{"formula": "Hf2GaSb3", "sg": "P-4m2", "xc": "r²SCAN with the coupling to phonons", "Sommerfeld coefficient γ in r2SCAN [mJ/(mol K²)]": 6.63}
{"formula": "Nb3GaC", "sg": "Cmcm", "xc": "r²SCAN with the coupling to phonons", "Sommerfeld coefficient γ in r2SCAN [mJ/(mol K²)]": 8.18}